First-principles data

At the r²SCAN level, Sc4SbS3 (P6_3/mmc) shows a total magnetic moment of 0.00 μB/formula unit.
According to r²SCAN, ScSiCN (P6_3mc) has a total magnetic moment of 0.00 μB/formula unit.
According to r²SCAN, MoZrHfO6 (Cm) (remark: another spin order may be lower) has a total magnetic moment of 2.00 μB/formula unit.
At the PBEsol level, LiMnRhO4 (Imma) (remark: other calculations of this phase find no net moment) shows a total magnetic moment of 3.00 μB/formula unit.
According to HSEsol, SnHgTl2Te4 (I-42m) has a total magnetic moment of 0.00 μB/formula unit.
At the r2SCAN+rVV10 level, MnSi4Te2 (P-3m1) shows a total magnetic moment of 0.00 μB/formula unit.
According to r2SCAN+rVV10, GaFeS3 (Cm) has a total magnetic moment of 0.00 μB/formula unit.
At the r²SCAN level, BaAl2Sb2O7 (R32) shows a total magnetic moment of 0.00 μB/formula unit.
According to PBEsol, VCoO3 (Cmcm) (remark: doubtful) has a total magnetic moment of 2.0 μB/formula unit.
At the PBEsol level, Cu5O8 (F-43m) (remark: another spin order may be lower) shows a total magnetic moment of 4.63 μB/formula unit.
According to PBEsol+U, NiMgO2 (R-3m) (remark: other calculations of this phase find no net moment) has a total magnetic moment of 2.0 μB/formula unit.
At the r²SCAN level, Cd3MgBa4 (Im-3m) shows a total magnetic moment of 0.00 μB/formula unit.